First-principles data

r2SCAN run on CaPd2In4 [Pnma] finished: formation energy per atom = -0.59 eV per atom
PET-OMat-S (machine-learned potential) run on InGaAl₂Sb₄ [Amm2] finished: formation energy per atom = -0.12 eV per atom
r2SCAN run on La₂Ru₂Al [C2/c] finished: formation energy per atom = -0.44 eV per atom
r2SCAN+U run on Li5Ni4AlO10 [P1] finished: formation energy per atom = -1.81 eV per atom
r2SCAN run on ScZrMn₄ [F4̄3m] finished: formation energy per atom = -0.12 eV per atom
HSE06 run on Ir₃Se₂Te₄ [C2/m] (remark: doubtful: it includes the strain energy of another functional's geometry) finished: formation energy per atom = -0.46 eV per atom
HSE06 run on K₂GaAlSe₄ [I4̄2m] finished: formation energy per atom = -1.16 eV per atom
GAM run on Fe₄C₂AsSe [P6̄m2] (remark: doubtful: it relaxed to a cell whose proportions differ from the given one's by over 8%) finished: formation energy per atom = 0.68 eV per atom
r2SCAN+U+rVV10 run on Cs₂CuMnCl₆ [P4/nmm] finished: formation energy per atom = -1.69 eV per atom
r2SCAN run on Ni2Ge [C2/c] finished: formation energy per atom = -0.24 eV per atom; vs experimental value: Ni2Ge (Pnma): formation enthalpy = -111 kJ/mol
LDA run on WTi2SiC4 [P3m1] (remark: doubtful: it includes the strain energy of another functional's geometry) finished: formation energy per atom = 0.08 eV per atom
PBEsol run on Sc₈As₃Se₄ [C2/m] finished: formation energy per atom = -1.48 eV per atom
PET-OMat-S (machine-learned potential) run on Zr₂TiSnS₈ [P3̄m1] (remark: doubtful: it includes the strain energy of another functional's geometry) finished: formation energy per atom = -1.17 eV per atom
r2SCAN run on Mg₂Pd₄Zn₃ [C2/m] finished: formation energy per atom = -0.58 eV per atom
r2SCAN+rVV10 run on BaSc2Ge2 [I4/mmm] finished: formation energy per atom = -0.77 eV per atom
PBEsol run on rock salt InAs finished: formation energy per atom = -0.07 eV per atom; vs experimental value: InAs (F-43m): formation enthalpy = -0.3 eV/atom
PBEsol run on RbLuGeTeO7 [Ima2] finished: formation energy per atom = -1.94 eV per atom
r2SCAN run on La₃Pt₂Ga₃ [P6̄2m] finished: formation energy per atom = -0.89 eV per atom
r2SCAN run on Pb₅TaSb₃O₁₅ [P3m1] finished: formation energy per atom = -1.70 eV per atom
r2SCAN run on Sr₂Ir₅Si₄ [Fmmm] finished: formation energy per atom = -0.85 eV per atom
r2SCAN+U+rVV10 run on RbAgCuCl₅ [C2/c] finished: formation energy per atom = -1.01 eV per atom
PET-OMat-S (machine-learned potential) run on Na₂CeN₂ [P3̄m1] finished: formation energy per atom = -0.64 eV per atom
r2SCAN run on Cu₂Ge₂O₅ [C2] finished: formation energy per atom = -1.32 eV per atom
PET-OMat-S+D3(BJ) (machine-learned potential) run on Cs2AgAuTe2 [P-6m2] finished: formation energy per atom = -0.62 eV per atom